Simulation summary

LDA run on cesium hexafluorosilicate (Cs2SiF6) in Fm-3m finished: cell volume V = 620.2 Å³, number of formula units Z = 4